Formula & Symmetry & Method & 450 nm reflectance [%] & 550 nm reflectance [%] & 633 nm reflectance [%] & 650 nm reflectance [%] \\
\hline
La4Mg & I4/mmm & r2SCAN & 66 & 63 & 63 & 63 \\
TiIr2Be & Fm-3m & r2SCAN & 48 & 58 & 58 & 58 \\
Pd5Cu2Bi & I4/mmm & r2SCAN & 59 & 63 & 64 & 64 \\
Ti4Ir5Ga & P4/mmm & r2SCAN & 54 & 56 & 53 & 52 \\
Sc2SiSe & P4/mmm & r2SCAN & 40 & 40 & 40 & 39 \\
Pd6ZnSi & I4/mmm & r2SCAN & 54 & 56 & 61 & 62 \\
Hf3Pt12Au & P4/mmm & r2SCAN & 57 & 60 & 59 & 59 \\
LaAu2Zn6 & P4/mmm & r2SCAN & 68 & 72 & 64 & 62 \\
Y2NiIrIn4 & Amm2 & r2SCAN & 49 & 51 & 52 & 53 \\
FeNi5Al4 & P4/mmm & r2SCAN & 46 & 41 & 45 & 47 \\
BaZn2AlSi & I4mm & r2SCAN & 55 & 51 & 47 & 46 \\
Y2Ru3Rh & R-3m & r2SCAN & 66 & 69 & 72 & 72 \\
Mg2Ru5GaP2 & P4/mbm & r2SCAN & 39 & 46 & 42 & 40 \\
HfGeS & P4/nmm & r2SCAN & 44 & 43 & 42 & 41 \\
Sc3MgO & Pmmm & r2SCAN & 45 & 58 & 59 & 59 \\
CaLaMg2 & P4/mmm & r2SCAN & 52 & 60 & 56 & 58 \\